BSb (F-43m, cubic)
functional: r2SCAN0
formation energy: 0.3 eV per atom

Pd6Ag3Sn (P2/m)
functional: DFT (r2SCAN)
formation energy: -0.2 eV per atom